Q: What does HSE06 give for monoclinic ordered MgHf0.5Zr0.5N2 in #10?
A: The unit cell volume (8 atoms) is 90.28 Å³.

Q: What does r²SCAN+rVV10 give for monoclinic cesium cerium vanadium selenide (Cs2Ce2VSe6) in #12?
A: The cell volume is 725.8 Å³, the number of atoms in the cell is 22 and the volume per atom is 32.99 Å³.

Q: What does r²SCAN+D3(BJ) give for Mo2SSe3 in P-3m1?
A: The conventional cell volume is 237.5 Å³ and the number of formula units Z is 2.

Q: What does r²SCAN give for orthorhombic Hf3FeZn intermetallic in #69?
A: The conventional cell volume is 734.8 Å³ and the number of atoms in the cell is 40.

Task: estimate the r²SCAN result for V2MoTiN4 in P-6m2.
Answer: cell volume V (Z = 1) 73.99 Å³

Q: What does r²SCAN+rVV10 give for monoclinic RbCsGeSe2S in #12?
A: The unit cell volume (24 atoms) is 808.3 Å³ and the volume per atom is 33.68 Å³.

Q: What does r²SCAN give for monoclinic strontium palladium phosphide (SrPd3P2) in #12?
A: The unit-cell volume (24 atoms) is 418.3 Å³.

Q: What does PBE give for tetragonal niobium monophosphide in #109?
A: The volume of the unit cell is 127.8 Å³ and the number of atoms in the cell is 8.

Task: estimate the r²SCAN result for orthorhombic caesium zinc phosphate in #33.
Answer: unit cell volume 470.1 Å³ and number of atoms in the cell 28

Q: What does SevenNet-0 (machine-learned potential) give for VNi in R-3m?
A: The cell volume V (hexagonal axes, Z = 3) is 72.26 Å³.

Task: estimate the r²SCAN result for CeMg3Pt2 in Pmc21.
Answer: volume of the unit cell (12 atoms) 247.4 Å³ and volume per atom 20.62 Å³

Q: What does AM05 give for monoclinic ordered Si0.5Ge2.5P4 in #6?
A: The unit cell volume is 316.4 Å³ and the number of atoms in the cell is 14.

Task: estimate the GAM result for monoclinic HfAu4Cd intermetallic in #12.
Answer: volume of the conventional unit cell (12 atoms) 234.0 Å³

Task: estimate the LDA result for tetragonal MnFe2In intermetallic in #123.
Answer: volume of the conventional unit cell (Z = 1) 50.57 Å³

Q: What does r²SCAN give for monoclinic hafnium zirconium nitride (HfZr2N3) in #12?
A: The volume of the unit cell is 285.2 Å³ and the number of formula units Z is 4.

Task: estimate the r²SCAN+D4 result for trigonal IrSeBr in #147.
Answer: volume of the unit cell (18 atoms) 399.6 Å³

Task: estimate the r²SCAN result for Mg5Ta3N8 in R-3m.
Answer: conventional cell volume (hexagonal axes, 48 atoms) 497.3 Å³ and volume per atom 10.36 Å³

Task: estimate the PET-OMat-S (machine-learned potential) result for hexagonal ordered Ta0.5Nb0.5C in #174.
Answer: conventional cell volume 148.4 Å³, number of atoms in the cell 12 and volume per atom 12.37 Å³

Q: What does PBE give for ferroselite (iron diselenide)?
A: The volume of the unit cell is 100.3 Å³ and the number of atoms in the cell is 6.

Q: What does HSE06 give for AgSbTe2 in R-3m?
A: The cell volume (hexagonal axes) is 339.8 Å³ and the number of atoms in the cell is 12.

Task: estimate the optPBE-vdW result for GaAl2Sb3 in P3m1.
Answer: unit cell volume 365.3 Å³ and number of atoms in the cell 12

Q: What does PBEsol give for rhombohedral KClF2 in #166?
A: The cell volume (hexagonal axes, Z = 3) is 274.2 Å³.

Q: What does r²SCAN give for orthorhombic iron diboride in #59?
A: The unit-cell volume is 45.54 Å³ and the number of atoms in the cell is 6.

Q: What does PET-OMAD-S (machine-learned potential) give for tetragonal BaPdGa6 intermetallic in #123?
A: The conventional cell volume (8 atoms) is 158.4 Å³ and the volume per atom is 19.80 Å³.

Task: estimate the BEEF-vdW result for rhombohedral Pt5Ag3 intermetallic in #166.
Answer: unit cell volume (hexagonal axes, 24 atoms) 400.1 Å³

Q: What does r²SCAN give for tetragonal barium mercury tungsten oxide (Ba2HgWO6) in #87?
A: The unit cell volume (Z = 2) is 301.2 Å³ and the volume per atom is 15.06 Å³.

Task: estimate the r²SCAN result for orthorhombic VIBr in #29.
Answer: unit cell volume (12 atoms) 339.0 Å³

Task: estimate the HSE06 result for olivine-type ScLiSiO4.
Answer: cell volume V 299.0 Å³ and number of formula units Z 4

Task: estimate the r²SCAN+rVV10 result for orthorhombic calcium aluminum selenide (CaAl2Se4) in #66.
Answer: conventional cell volume 697.5 Å³ and number of formula units Z 4

Task: estimate the r²SCAN+rVV10 result for orthorhombic barium zirconium selenide in #20.
Answer: cell volume 565.4 Å³ and number of formula units Z 4

Q: What does PBE+U give for KNaCrO3 in C2/c?
A: The cell volume (Z = 4) is 342.7 Å³ and the volume per atom is 14.28 Å³.

Task: estimate the vdW-DF2 result for tetragonal Cr5Mo2 intermetallic in #139.
Answer: unit cell volume 189.5 Å³, number of atoms in the cell 14 and volume per atom 13.54 Å³